Compound  Symmetry  Method  Result
hexagonal CoNiP  P-62m, #189  PBE  cell volume V (9 atoms) 97.47 Å³
zirconium tungsten oxide (ZrWO5)  Pm, #6  PET-MAD-S 1.6 (machine-learned potential)  unit cell volume (Z = 1) 94.82 Å³
mercury indium bismuth telluride (HgInBiTe)  Cmmm, #65  r2SCAN+rVV10  unit-cell volume 618.7 Å³; number of atoms in the cell 16
intermetallic Fe2ZnGa  P4/mmm, #123  r2SCAN  cell volume 51.08 Å³; number of formula units Z 1